Within r²SCAN, KNb3O6(TeO3)2 (Pbcm) is found to have an E_f of -2.28 eV atom⁻¹. Within r²SCAN, WLaB4 (Pbam) is found to have an E_f of -0.49 eV atom⁻¹.